Simulation summary

When Sr6SnSiO2 (Fm-3m) is calculated with TPSS (remark: doubtful: it includes the strain energy of another functional's geometry), the excess enthalpy over a mechanical mixture of Pm3̄m Sr₃SnO and Pm3̄m Sr₃SiO is 4.503 meV/atom.